According to Tersoff (force field), Ge-I has a volume of the unit cell (8 atoms) of 181.0 Å³.

According to PET-MAD-S 1.6+D3(BJ) (machine-learned potential), the rubidium titanium platinum hydride Rb$_{4}$TiPtH$_{12}$ (space group P-3m1, #164) has a cell volume of 274.7 Å³ and a number of formula units Z of 1.

At the DFT-r2SCAN level, the cesium strontium rhodium germanide CsSrRh$_{4}$Ge$_{4}$ (space group P4/mmm, #123) shows a cell volume (10 atoms) of 221.3 Å³ and a volume per atom of 22.13 Å³.

According to DFT-PBEsol, Li2AgAuP4 (space group P1) has a unit cell volume (Z = 1) of 136.4 Å³.

According to BEEF-vdW, FeSi-type MnSi has a volume of the conventional unit cell of 92.32 Å³ and a number of formula units Z of 4.

According to DFT-r2SCAN, the Co-Pd compound Co$_{3}$Pd (space group P6$_{3}$/mmc, #194) has a volume of the unit cell of 95.20 Å³ and a number of formula units Z of 2.

According to DFT-r2SCAN, HfSiO4 (space group R-3m) has a unit cell volume (hexagonal axes, 18 atoms) of 166.1 Å³.

At the DFT-r2SCAN level, K2W2O7 (space group P21212) shows a unit cell volume (22 atoms) of 320.3 Å³.

According to DFT-r2SCAN, the strontium beryllium oxide SrBe$_{3}$O$_{4}$ (space group P6$_{3}$22, #182) has a unit-cell volume of 162.6 Å³ and a number of atoms in the cell of 16.

At the DFT-PBEsol level, the magnesium calcium nickel phosphide MgCaNi$_{2}$P$_{2}$ (space group P-3m1, #164) shows a conventional cell volume (6 atoms) of 89.39 Å³ and a volume per atom of 14.90 Å³.

According to MACE-MPA-0 (machine-learned potential), the barium bismuth sulfide Ba$_{4}$Bi$_{2}$S (space group I4/mmm, #139) has a cell volume V of 640.4 Å³ and a number of formula units Z of 2.

According to DFT-HSE06, the Ta-Ni-Pd-Au compound TaNiPdAu (space group F222, #22) has a volume of the unit cell (16 atoms) of 236.4 Å³.

According to DFT (LDA), cubic V$_{3}$Si has a unit-cell volume of 97.72 Å³, a number of formula units Z of 2 and a volume per atom of 12.22 Å³.

According to DFT-r2SCAN, the strontium calcium oxide SrCa$_{5}$O$_{6}$ (space group C2/m, #12) has a unit-cell volume (Z = 2) of 344.4 Å³.

At the DFT-PBEsol level, CsCuCl3 (space group P63/mmc) shows a cell volume V (Z = 2) of 254.6 Å³.

At the DFT-HSE06 level, NbSe (space group P-6m2) shows a unit cell volume of 34.81 Å³ and a number of atoms in the cell of 2.